Simulation summary

Be₂Ge₂AsP₃ (space group C2), C_P defect, site 2b at 0 0.78 0.5 by r2SCAN with HSE06 band edges → (−/0) charge transition level above the VBM 0.04 eV, (−/0) charge transition level below the CBM 1.45 eV
Y₂Au₅F₂₁ (space group P2/c) by r²SCAN (remark: has imaginary modes) → maximum polar-mode LO frequency ω_LO 659 cm-1
TlPr(SeO₄)₂ (space group R-3) by r²SCAN → electron density-of-states effective mass 2.7 mₑ, electron effective density of states (Nc) at room temperature 1.1e+20 cm^-3, energy separation between the two lowest conduction bands 0.73 eV, m_h* 6.5 mₑ, effective hole mass for density of states calculations 15 mₑ, effective density of states at the valence band edge at room temperature 1.4e+21 cm^-3
IrRhCuSi (space group F-43m), neutral V_Si defect, 32-atom cell, from the pure elements by r2SCAN+SOC → formation energy 3.8 eV
CaCdPH (space group P63mc), -2% biaxial strain in the (0001) plane by r²SCAN → m_e* 0.47 mₑ
Ca₂MnSbO₆ (space group P-1) by r2SCAN+U → elastic stiffness constant C24 -0.6 GPa, elastic stiffness constant C25 -2.0 GPa, elastic stiffness constant C26 -25.5 GPa, elastic stiffness constant C34 -11.1 GPa, elastic stiffness constant C35 -2.8 GPa, elastic stiffness constant C36 1.2 GPa
HfPd₂Pt (space group Cmcm) by r²SCAN → shortest Pd–Pd distance 2.78 Å, shortest Pd–Pt distance 2.79 Å, shortest Hf–Pt distance 2.81 Å
Cs3K(SeO3)2 (space group P-3m1) by r²SCAN → principal component of the electric field gradient at the oxygen site 13.6 ×10²¹ V/m², η_Q(O) 0.08, unsigned quadrupole coupling constant (QCC) of O 8.45 MHz, highest nuclear quadrupole resonance frequency of oxygen 2.53 MHz
CrGe₂Br₆ (space group C2/m) by r2SCAN+U+rVV10 shifted to the HSE06 gap → zero-frequency electronic refractive index 2.15, ion-clamped dielectric constant 4.64, refractive index at a wavelength of 589 nm 2.23, long-wavelength birefringence 0.119, birefringence at 589 nm 0.141, E_onset (direct absorption, α = 1/μm) 3.60 eV
Cu₃SnSe₂S₂ (space group C2) by r²SCAN → bulk elastic modulus 74 GPa
AuAlS₂ (space group C2) by r²SCAN → E_hull 76 meV/atom, cohesive energy of the solid 4.01 eV per atom, D_calc 5.31 g/cm3, formation energy per atom including spin-orbit coupling -0.773 eV per atom
Tl₂Cr₂AsS₆ (space group C2/m) by HSE06 → calculated minimum direct band gap 1.04 eV, calculated band gap in the presence of spin-orbit coupling 0.83 eV
AlO₂H(100) (Pnma) covered by sodium bromide (100) (Fm-3m) by r2SCAN+rVV10 with HSE06 band edges → ΔE_v (NaBr relative to AlO₂H) 1.15 eV, ΔE_c (NaBr relative to AlO₂H) -1.36 eV
TiP-type zirconium monophosphide(10-11) surface, Zr termination above P and, on the other side, P termination above Zr and P by r²SCAN → γ_avg 1.59 J/m^2, average tensile surface stress (τ_11 + τ_22)/2 0.9 N/m
silica(01-11) (P3₂21)/bismuth silicon oxide (100) (I23) by r2SCAN+rVV10 → shortest film–substrate distance 1.62 Å
rock-salt tantalum(IV) carbide, -1.6% biaxial strain in the (110) plane by HSE06 → density of states within about 0.2 eV of the Fermi energy 0.246 states/eV per atom, mean Fermi velocity ⟨v_F⟩ 11.99 10⁵ m/s, average in-plane normal stress (+ tensile, − compressive) -12.32 GPa
olivine-type Mn2SiS4 (space group Pnma), transition: Néel by HSE06 fit to orders → mean-field T_N from exchange constants fitted to magnetic orderings in HSE06 152 K, Curie-Weiss temperature from HSE06 energy mapping -232 K, spin-wave bandwidth (HSE06, total-energy mapping) 22 meV, spin-wave speed c from a spin model fitted to HSE06 energies of magnetic orderings 4.0 km s⁻¹
Ti4C3Sb (space group P63/mmc) by PBEsol → E_form -0.9 eV per atom
C₁₃H₁₆Ru (space group P2₁2₁2₁), at 8 GPa by HSE06+D3 → calculated band-gap energy 4.2 eV
Ca₂Rh₃ZnAs₄ (space group P-4m2) by r²SCAN → color coordinate L* 72, a* value 1, CIE 1976 b* coordinate 14, chroma (C*_ab) 14
CaYAgZn (space group P4mm) by r²SCAN → E_form -0.3 eV per atom
bismuth scandate (010) (Cc)/strontium fluoride (110) (Fm-3m) by r2SCAN+rVV10 → work of separation W_sep 1.04 J/m^2, shortest film–substrate distance 2.10 Å
AgBi₂CuO₂Se₂ (space group P-4m2) by HSE06 → ion-clamped dielectric constant 10.4, refractive index 3.23, linear birefringence 0.176, reflectance R (hν < E_g) 0.278, high-frequency polarizability α_∞ 26.4 Å³ per formula unit
Ca3SiO (space group Imma), O vacancy, in the growth that favours it most by r2SCAN with HSE06 band edges (remark: further charges may be stable) → defect formation energy of the +1 charge state for E_F at the valence band edge 0.70 eV, defect formation energy of the 0 charge state for E_F at the valence band edge 0.82 eV